{"formula": "BaGa7", "sg": "C2/m", "xc": "r2SCAN", "remark": "elastically unstable", "C11 [GPa]": 85.1, "C12 [GPa]": 33.6, "C13 [GPa]": 40.0, "C22 [GPa]": 105, "C23 [GPa]": 39.0, "C33 [GPa]": 52.8}
{"formula": "TaCu3TeSe3", "sg": "R3m, #160", "xc": "r2SCAN", "C11 [GPa]": 66.0, "C12 [GPa]": 18.8, "C13 [GPa]": 24.7, "C33 [GPa]": 68.8, "C44 [GPa]": 27.8, "C14 [GPa]": 2.6}
{"formula": "PdCoZr2", "sg": "C2/m, #12", "xc": "r2SCAN", "C44 [GPa]": 41.7, "C55 [GPa]": 41.0, "C66 [GPa]": 35.7, "C15 [GPa]": -0.7, "C25 [GPa]": -2.0, "C35 [GPa]": 3.4}
{"formula": "Ba(BF4)2 (barium tetrafluoroborate)", "sg": "C2/m, #12", "xc": "r2SCAN", "C11 [GPa]": 101, "C12 [GPa]": 23.8, "C13 [GPa]": 29.0, "C22 [GPa]": 89.1, "C23 [GPa]": 27.6, "C33 [GPa]": 59.2}
{"formula": "Re3Gd2B6", "sg": "C2/c, #15", "xc": "r2SCAN", "C11 [GPa]": 452, "C12 [GPa]": 150, "C13 [GPa]": 121, "C22 [GPa]": 402, "C23 [GPa]": 141, "C33 [GPa]": 404}
{"formula": "Lu3Y5O12", "sg": "P1", "xc": "r2SCAN", "C11 [GPa]": 258, "C12 [GPa]": 103, "C13 [GPa]": 102, "C22 [GPa]": 250, "C23 [GPa]": 110, "C33 [GPa]": 252}
{"formula": "Sc4Ni2InSi4", "sg": "C2/m", "xc": "r2SCAN", "C46 [GPa]": 10.0}
{"formula": "In6TeO12", "sg": "R-3", "xc": "r2SCAN", "C15 [GPa]": 13.4}
{"formula": "FeGa2SnO6", "sg": "P1", "xc": "r2SCAN+U", "C44 [GPa]": 49.1, "C55 [GPa]": 62.9, "C66 [GPa]": 86.9, "C14 [GPa]": 5.4, "C15 [GPa]": 12.7, "C16 [GPa]": 0.4}
{"formula": "parkerite-type Bi2Ni3Se2", "xc": "r2SCAN", "C11 [GPa]": 102, "C12 [GPa]": 54.6, "C13 [GPa]": 48.7, "C22 [GPa]": 105, "C23 [GPa]": 37.4, "C33 [GPa]": 97.5}
{"formula": "CuScZrS4", "sg": "Imma", "xc": "r2SCAN", "C44 [GPa]": 45.0, "C55 [GPa]": 45.0, "C66 [GPa]": 29.3}
{"formula": "ZnMnLa2As2O2", "sg": "P-4m2, #115", "xc": "r2SCAN", "C11 [GPa]": 159, "C12 [GPa]": 41.3, "C13 [GPa]": 46.8, "C33 [GPa]": 99.7, "C44 [GPa]": 37.8, "C66 [GPa]": 52.6}
{"formula": "Mg7Pd2In2", "sg": "Immm", "xc": "r2SCAN", "C44 [GPa]": 35.2, "C55 [GPa]": 46.5, "C66 [GPa]": 25.2}
{"formula": "La2Ni2ZnGa3", "sg": "Cmmm", "xc": "r2SCAN", "C44 [GPa]": 37.4, "C55 [GPa]": 20.0, "C66 [GPa]": 49.5}
{"formula": "W2FeLiO8", "sg": "C2/c, #15", "xc": "r2SCAN+U", "C46 [GPa]": -9.7}
{"formula": "PbMo2O5(SeO3)2", "sg": "P-1", "xc": "r2SCAN+rVV10", "C11 [GPa]": 61.2, "C12 [GPa]": 18.2, "C13 [GPa]": 26.6, "C22 [GPa]": 134, "C23 [GPa]": 45.9, "C33 [GPa]": 73.1}
{"formula": "Pr3Rb3P4S16", "sg": "P-1, #2", "xc": "r2SCAN+rVV10", "C11 [GPa]": 42.8, "C12 [GPa]": 11.3, "C13 [GPa]": 14.0, "C22 [GPa]": 37.8, "C23 [GPa]": 13.9, "C33 [GPa]": 33.2}
{"formula": "TlGaSe2O8", "sg": "C2/m, #12", "xc": "r2SCAN", "C11 [GPa]": 69.1, "C12 [GPa]": 35.8, "C13 [GPa]": 12.7, "C22 [GPa]": 154, "C23 [GPa]": 26.3, "C33 [GPa]": 49.3}
{"formula": "Cu2ZnSiTe2Se2", "sg": "C2", "xc": "r2SCAN", "C11 [GPa]": 102, "C12 [GPa]": 50.6, "C13 [GPa]": 38.3, "C22 [GPa]": 88.5, "C23 [GPa]": 50.9, "C33 [GPa]": 100}
{"formula": "SrLiSbS3", "sg": "P2_1/c, #14", "xc": "r2SCAN", "C46 [GPa]": -1.4}
{"formula": "CrP2O6", "sg": "C2/c", "xc": "r2SCAN+U", "remark": "elastically unstable", "C44 [GPa]": 47.0, "C55 [GPa]": 41.7, "C66 [GPa]": -38.2, "C15 [GPa]": 2.8, "C25 [GPa]": -7.8, "C35 [GPa]": -29.8}
{"formula": "V2CrAl", "sg": "P4/mmm", "xc": "r2SCAN", "C11 [GPa]": 223, "C12 [GPa]": 77.4, "C13 [GPa]": 71.4, "C33 [GPa]": 197, "C44 [GPa]": 106, "C66 [GPa]": 108}
{"formula": "ScY2LaS4", "sg": "P2/m, #10", "xc": "r2SCAN", "C11 [GPa]": 149, "C12 [GPa]": 51.9, "C13 [GPa]": 81.3, "C22 [GPa]": 150, "C23 [GPa]": 79.9, "C33 [GPa]": 125}
{"formula": "C44H26", "sg": "P-1", "xc": "r2SCAN+rVV10", "C24 [GPa]": 12.6, "C25 [GPa]": 1.4, "C26 [GPa]": 1.3, "C34 [GPa]": 1.1, "C35 [GPa]": 1.4, "C36 [GPa]": -0.3}